First-principles data

SnGeSi₂O₈ [Cmm2] was studied in PET-OMAD-S (machine-learned potential), where its volume of the conventional unit cell equals 222.1 Å³ and its number of atoms in the cell equals 24.
L12 YPt3 [Pm-3m] was studied in r2SCAN, where its unit cell volume (4 atoms) equals 68.76 Å³.